## K₃Ti₂TaO₈ [P3̄m1]
r2SCAN results
E_coh (SOC): 5.87 eV/atom

## TaRhS₄ [Pmn2₁]
r2SCAN+rVV10 results
E_coh (SOC): 5.23 eV/atom